Compound  Symmetry  Method  Remark  Mixing energy relative to SbSe2 and SbS2 in the C2/m structure [meV per atom]
Sb2SeS3  Cm  LDA  doubtful: it includes the strain energy of another functional's geometry  -2.218